Simulation summary

1. NiPd2VGe2 (No. 11): PBEsol cell volume V (Z = 2) 165.5 Å³
2. AlSc4N5 (No. 166): PBE unit cell volume (hexagonal axes) 327.6 Å³, number of formula units Z 3